SrMg2 [Fd-3m]
functional: DFT (r2SCAN)
total spin moment: 0.00 μB/formula unit

Cl2 Ta3 Zr2 [#115]
functional: DFT (PBE)
total spin moment: 0.00 μB/formula unit

Lu1 O3 Pm1 [#8]
functional: DFT (r2SCAN)
remark: 4f moments left out
total spin moment: 0.00 μB/formula unit

Ge5Si3O16 [P3121]
functional: DFT (r2SCAN)
total spin moment: 0.00 μB/formula unit

cubic Laves phase LaRu₂
functional: DFT (PBEsol)
total spin moment: 0.00 μB/formula unit

VAu2 [Immm]
functional: DFT (r2SCAN)
remark: doubtful: it relaxed to a cell whose proportions differ from the given one's by over 8%; other calculations of this phase find no net moment
total spin moment: 2.24 μB/formula unit

Mn2FeB2 [Cmmm]
functional: DFT (r2SCAN)
total spin moment: 6.69 μB/formula unit

Er2Cu3In5 [Cmc21]
functional: DFT (r2SCAN)
remark: 4f moments left out
total spin moment: 0.00 μB/formula unit

Ni1 P1 [#61]
functional: DFT (PBE)
total spin moment: 0.00 μB/formula unit

L12 Pt₃Co
functional: OFR2
total spin moment: 2.85 μB/formula unit

Cu2 Ga1 In1 S4 [#82]
functional: hybrid DFT (HSE06)
total spin moment: 0.00 μB/formula unit

Ba4 Pd1 Zn1 [#15]
functional: DFT (r2SCAN)
total spin moment: 0.00 μB/formula unit

Bi1 Na3 O4 [#13]
functional: DFT (r2SCAN)
total spin moment: 0.00 μB/formula unit

Ag2 Cu1 Ta1 Te4 [#111]
functional: r2SCAN+rVV10
total spin moment: 0.00 μB/formula unit

rhombohedral Sb₂Se₃
functional: r2SCAN+rVV10
total spin moment: 0.00 μB/formula unit

K2AgP [Cmcm]
functional: hybrid DFT (HSE06)
total spin moment: 0.00 μB/formula unit

inverse Heusler Mn2CoSi [F-43m]
functional: PBEsol+SOC
remark: doubtful
total spin moment: 3.00 μB/formula unit

Ba3 F8 K2 [#164]
functional: r2SCAN+rVV10
total spin moment: 0.00 μB/formula unit

Ni1 Pt1 [#166]
functional: LDA+SOC
total spin moment: 0.88 μB/formula unit

O12 Te3 W1 [#2]
functional: hybrid DFT (HSE06)
total spin moment: 0.00 μB/formula unit

Cr1 F5 Lu1 [#123]
functional: r2SCAN+U
total spin moment: 0.00 μB/formula unit

Cd1 O4 S1 [#63]
functional: DFT (r2SCAN)
total spin moment: 0.00 μB/formula unit

Cl1 I2 Sc1 [#12]
functional: r2SCAN+rVV10
total spin moment: 0.00 μB/formula unit

Ca2 Co1 O3 [#71]
functional: PBEsol+SOC
total spin moment: 1.38 μB/formula unit

Ba2 Ir1 O6 Zn1 [#225]
functional: DFT (r2SCAN)
total spin moment: 0.00 μB/formula unit

Al1 S8 V4 [#216]
functional: r2SCAN+D4
total spin moment: 5.00 μB/formula unit

Cr1 Mn2 Ni1 [#123]
functional: optPBE-vdW
remark: doubtful
total spin moment: 4.34 μB/formula unit

Sr7Sc16CrSe32 [P-1]
functional: HSEsol
remark: the magnetic order is undecided
total spin moment: 4.00 μB/formula unit

Pu2 S5 U1 [#62]
functional: DFT (r2SCAN)
total spin moment: 12.0 μB/formula unit

Nb3 Se4 [#176]
functional: DFT (r2SCAN)
total spin moment: 0.00 μB/formula unit

Bi2 Cu1 I7 [#1]
functional: r2SCAN+rVV10
total spin moment: 0.00 μB/formula unit

CoNi6Ga [P4/mmm]
functional: mBEEF
total spin moment: 5.48 μB/formula unit